{"compound": "LiSr2SiO4F", "space_group": "P21/m", "method": "r2SCAN", "elastic modulus c11 [GPa]": 149, "elastic modulus c12 [GPa]": 43.3, "elastic modulus c13 [GPa]": 65.5, "elastic modulus c22 [GPa]": 181, "elastic modulus c23 [GPa]": 36.5, "elastic modulus c33 [GPa]": 202}
{"compound": "MgRuIn4", "space_group": "I4/mcm", "method": "r2SCAN", "⟨q_Bader⟩(Mg) [e]": 1.56, "⟨q_Bader⟩(Ru) [e]": -1.30, "⟨q_Bader⟩(In) [e]": -0.06}
{"compound": "Ni2AuCuIn8", "space_group": "P422", "method": "vdW-DF2", "near-Fermi-level density of states (DOS, window half-width ≈ 0.4 eV) [states/eV per atom]": 0.530}
{"compound": "Sb2TeBr", "space_group": "R-3m", "method": "r²SCAN+rVV10", "total magnetic moment per atom [Bohr magnetons per atom]": 0.00}
{"compound": "NaCuIrBr6", "space_group": "P-31c", "method": "r²SCAN+rVV10", "volume per atom [A^3/atom]": 25.7}
{"compound": "Sc9MgIn2", "space_group": "P4/mmm", "method": "r2SCAN", "total magnetic moment per atom [Bohr magnetons per atom]": 0.45}
{"compound": "TiMnRuGa", "space_group": "F-43m", "method": "r2SCAN", "shear modulus G [GPa]": 52.5, "modulus of elasticity [GPa]": 141, "lateral contraction ratio ν": 0.34, "volumetric mass density [g/cm3]": 8.11, "bulk modulus [GPa]": 146, "universal elastic anisotropy index": 6.2}
{"compound": "Tb3ONSe2", "space_group": "C2/m", "system": "substitutional vanadium on the terbium site, Wyckoff 4i, x = 0.39, y = 0, z = 0.06, growth conditions giving the defect its lowest formation energy", "method": "r²SCAN with HSE06 band edges", "remark": "further charges may be stable", "formation energy at the VBM for charge state 0 [eV]": 2.70}